First-principles data

Calculations on the (110) surface plane of Pd4S (space group P-42_1c, #114) with r2SCAN yield a surface energy σ of 1.15 J m⁻².

With r2SCAN+U, we obtain for the (101) surface plane of orthorhombic VO5S (outermost layer O, subsurface V) a surface energy σ of 0.43 J m⁻².

Calculations on the (010) surface plane of Ga2CaO4 (space group P2_1/m, #11) with r2SCAN yield a surface energy σ of 0.88 J m⁻².

Calculations on the (102) surface plane of GaTaIr2 (space group P4/mmm, #123) with r2SCAN yield a surface energy σ of 2.20 J m⁻².

With r2SCAN, we obtain for the (10-10) surface of C14 SrMg2 (space group P63/mmc) (ending in Sr2Mg over 2 Mg) a surface energy σ of 0.59 J m⁻².

With r2SCAN, we obtain for the (001) surface of Ba3Sn2O7 (space group I4/mmm) a surface energy σ of 0.54 J m⁻².

Calculations on the (121) surface plane of perovskite GaDyO3 with r2SCAN+U yield a surface energy σ of 1.46 J m⁻².

Calculations on the (310) surface plane of PbSiP2 (space group I-42d, #122) with r2SCAN+rVV10 (remark: perhaps lowered by a distortion) yield a surface energy σ of 0.75 J m⁻².

Calculations on the (100) surface of AcZn2VN4 (space group I-42m) (10.7 Å film) with HSE06 yield a surface energy σ of 1.27 J m⁻².

With r2SCAN, we obtain for the (015) surface plane of Ga7Ni2Y2Ge (space group Amm2, #38) (treated as non-magnetic) a surface energy σ of 1.14 J m⁻².

Calculations on the (10-11) surface plane of HfSc4N4 (space group R-3m, #166) (8.2 Å thick film) with r2SCAN yield a surface energy σ of 2.37 J m⁻².

With r2SCAN, we obtain for the (212) surface plane of Ba4OF6 (space group P-42m, #111) a surface energy σ of 0.37 J m⁻².

Calculations on the (011) surface plane of RbH2PO3 (space group P2_1/c, #14) (outermost layer H, subsurface H and O) with r2SCAN yield a surface energy σ of 0.18 J m⁻².

Calculations on the (20-23) surface of InTi3N2 (space group P63/mmc) with r2SCAN yield a surface energy σ of 1.71 J m⁻².

With r2SCAN, we obtain for the (001) surface plane of MgLi3GeP3 (space group Cc, #9) (remark: may be polar) a surface energy σ of 0.77 J m⁻².

Calculations on the (110) surface plane of RuTi3 (space group P4/mmm, #123) (8.6 Å thick film) with PET-OMAD-S (machine-learned potential) yield a surface energy σ of 1.92 J m⁻².